Calculated properties

Formula, Symmetry, Theory, Density of states within about 0.4 eV of the Fermi level [states/eV per atom]
BaPd5, P6/mmm, HSE12, 0.528